Calculated properties

With HSE, we obtain for CsSb2S4 (space group P-1, triclinic) a calculated smallest direct band-gap energy E_g,dir of 2.31 eV.
Calculations on KFeO2 (space group Pna21) (transition: Néel) with r2SCAN linear response yield a Curie-Weiss temperature from linear response of -1467 K, a magnon bandwidth from linear-response theory of 177 meV and a spin-wave velocity (linear response) of 54.2 km/s.
Calculations on MgZnS2 (space group I-42d) with G0W0 with spin-orbit coupling yield a calculated VBM–CBM gap of 4.53 eV.
With r²SCAN, we obtain for Na6Si2O7 (sodium pyrosilicate) (space group P1, triclinic) a ρ of 2.67 g/cm3 and a cohesive energy of the solid of 4.73 eV/atom.
With PBEsol, harmonic, we obtain for Li4Ba3Cu2S6 (space group I4/mmm) (element: Cu) a softest optical mode frequency at q = 0 in GGA-PBEsol (negative if unstable) of 39 1/cm, a GGA-PBEsol frequency of the top Gamma-point phonon excluding the LO shift of 478 1/cm, a lowest cell-doubling zone-boundary phonon frequency from PBEsol (imaginary frequencies given as negative) of 20 1/cm, a most negative imaginary-mode wavenumber calculated with the PBEsol functional (0 if none) of 0 1/cm, a PBEsol highest phonon frequency ω_max of 486 1/cm and an average phonon wavenumber in GGA-PBEsol of 211 1/cm.
With r2SCAN+rVV10, we obtain for K2PaNbO6 (space group Fm-3m, cubic) a net magnetic moment μ of 0.00 μ_B/atom.
With Boltzmann equation in r2SCAN+rVV10, we obtain for LiScTe2 (space group P-3m1, trigonal) an isotropically averaged lattice contribution to the thermal conductivity at 300 K (vdW-corrected r2SCAN) of 2.70 W/m-K.
With r2SCAN+rVV10, we obtain for CuHgTeI (space group R3m) a volume of 31.5 Å³ per atom.